Simulation summary

[DFT-r2SCAN] TiNiAl (Amm2): magnetization M = 0.3 μB per atom
[r2SCAN+rVV10] amorphous Al47Hf35Si18 oxide (remark: a learned potential made the glass; this method failed its lab check; its conductivities tend to be low): Allen-Feldman thermal conductivity at 600 K = 1.04 W m-1 K-1
[DFT-r2SCAN] Ti2PdCu3Al2 (P-4m2): bulk modulus = 155 GPa
[DFT (LDA)] Sc2S2Se (Immm) (remark: without LO-TO splitting): ω_max(Γ) = 340 cm^-1
[DFT-r2SCAN] Ba2B4Se13 (P21/c): phonon MFP at 50% of cumulative κ_L at room temperature from the Boltzmann transport equation with r2SCAN = 19.7 nm, r2SCAN-BTE orientationally averaged lattice thermal conductivity at room temperature in the isotopically pure limit = 0.59 W m-1 K-1, four-phonon scattering rate of heat-carrying phonons normalized to their total rate at room temperature (Boltzmann equation, r2SCAN functional) = 6.0 %, κ_L along the highest-κ direction at room temperature (r2SCAN, BTE) = 0.85 W m-1 K-1
[DFT-r2SCAN] MnNi5 (Amm2): DOS at the Fermi level = 0.89 per eV per atom
[PET-OMAD-S+D3(BJ) (machine-learned potential)] AsOF (P21), -1% biaxial strain in the (010) plane: V/N = 15 Å3/atom
[DFT-PBEsol] ScNbMnFe (P42/mmc), +1.5% biaxial strain in the (001) plane: V/N = 14 Å3/atom
[r2SCAN+rVV10] Sn4AsP3 (P-3), (0001)-oriented surface: surface ionization potential (IP) = 4.7 eV
[PET-OMat-S (machine-learned potential)] MoPt4Ni4 (I4/mmm): bulk modulus = 218 GPa
[DFT-PBEsol] TlBiTe2 (R3m): calculated bandgap energy = 0.4 eV
[DFT-r2SCAN] Sr3HfTi2O9 (P-3m1), (10-12) surface, ending in half a plane of O over Sr3HfTi2O3: shift of the outer O atoms toward the vacuum, relative to the slab midplane = -0.41 Å
[r2SCAN+rVV10] NiVTe4 (C2/m): formation energy from the elements = -0.3 eV/atom
[DFT-r2SCAN] ZnInON (Pmc21): root-mean-square displacement of zinc atoms along a at 298 K = 0.081 Å, rms displacement of Zn along the b axis at 298 K = 0.086 Å, u_rms,∥c(Zn, 298 K) = 0.086 Å, root-mean-square displacement of indium atoms along a at 298 K = 0.076 Å, rms displacement of In along the b axis at 298 K = 0.083 Å, u_rms,∥c(In, 298 K) = 0.082 Å
[DFT-r2SCAN] RbCdSbBr2Cl4 (C2): ⟨ε_∞⟩ = 3.149, orientationally averaged refractive index in the long-wavelength limit = 1.774
[DFT-r2SCAN] La5Sn3O (P63/mcm): shear modulus = 34.7 GPa, Young's modulus = 87.7 GPa, Poisson ratio (ν) = 0.26, crystal density = 6.72 g/cm³, bulk modulus = 60.7 GPa, universal anisotropy index A^U = 0.12
[DFT-r2SCAN] CuZnS2 (R3m): interband part of Im ε(ω) at a photon energy of 3 eV = 0.75, interband part of Im ε(ω) at a photon energy of 5 eV = 2.5
[DFT-r2SCAN] Nb2Mn4Ga3C3 (C2/c): V/N = 12 Å3/atom
[DFT-r2SCAN] LaZn5 (P6/mmm): percentage change in lattice constant a for a volume change of 1% = 0.37, percent c-axis strain at 1% volumetric strain = 0.27
[DFT-r2SCAN] Mn2NiRh9 (P4/mmm): volume magnetization μ_0M = 0.19 T, spin polarisation P(E_F) = -8 %
[DFT-r2SCAN] CsZn2BO3Cl2 (R32), -1.5% biaxial strain in the (0001) plane: lowest optical-branch frequency at the BZ center (negative for an imaginary mode) = 32.18 cm^-1
[r2SCAN+rVV10] RbTbGeBr6 (P312) (remark: 4f levels left out): E_above_hull = 32 meV/atom, crystal density = 4.04 g/cm³
[r2SCAN with HSE06 band edges] ScInF4 (C2/c), F vacancy, site 8f at 0.11 0.1 0.94 (remark: further charges may be stable): E(0/+) - E_VBM = 2.01 eV, E_CBM - E(0/+) = 1.66 eV, E(-/0) - E_VBM = 2.50 eV, E_CBM - E(-/0) = 1.17 eV
[PET-OMat-S (machine-learned potential)] Li4CuSi (P4/mmm): lowest optical-branch frequency at the BZ center (negative for an imaginary mode) = 96.90 cm^-1